{"formula": "VAu7", "sg": "Fm-3m", "xc": "PET-OMat-S (machine-learned potential)", "remark": "without LO-TO splitting", "ω_max(Γ) [cm⁻¹]": 159}
{"formula": "tetragonal Sr6SiGeO2", "sg": "P4/mmm", "xc": "PBEsol", "remark": "without LO-TO splitting", "ω_max(Γ) [cm⁻¹]": 375}
{"formula": "orthorhombic Zr3GeO8", "sg": "Pmmm", "xc": "SevenNet-0 (machine-learned potential)", "remark": "without LO-TO splitting", "ω_max(Γ) [cm⁻¹]": 798}
{"formula": "KICl2", "sg": "R-3m", "xc": "PET-OMat-S (machine-learned potential)", "remark": "without LO-TO splitting", "ω_max(Γ) [cm⁻¹]": 235}